orthorhombic Y₃C in Immm, no. 71 / r2SCAN+rVV10 / energy above hull: 51 meV/atom / cohesive energy: 5.46 eV/atom / states at Fermi level: 0.65 per eV per atom / unenhanced Sommerfeld coefficient: 6.08 mJ/(mol K²) / density: 4.49 g/cm³
tetragonal Al₅CoLa in P4/mmm, no. 123 / r2SCAN / energy above hull: 120 meV/atom / cohesive energy: 4.15 eV/atom / states at Fermi level: 0.26 per eV per atom / unenhanced Sommerfeld coefficient: 4.34 mJ/(mol K²) / density: 4.28 g/cm³
monoclinic Sn₄In₃Ag₂ in C2/m, no. 12 / r2SCAN / energy above hull: 105 meV/atom / cohesive energy: 2.82 eV/atom / states at Fermi level: 0.44 per eV per atom / unenhanced Sommerfeld coefficient: 9.36 mJ/(mol K²) / density: 7.57 g/cm³ / formation energy with spin-orbit coupling: 0.070 eV/atom
monoclinic silver(I) phosphate (Ag₃PO₄) in C2/c, no. 15 / r2SCAN / vibrational entropy (50 K): 40.0 J/(mol K) / vibrational entropy (100 K): 92.8 J/(mol K) / vibrational entropy (200 K): 170.4 J/(mol K) / vibrational entropy (298 K): 226.4 J/(mol K) / vibrational entropy (600 K): 344.8 J/(mol K) / vibrational entropy (1000 K): 440.8 J/(mol K); vs lab value: Ag3PO4 (cubic, P-43n): standard entropy 258 J/(mol K) (298 K)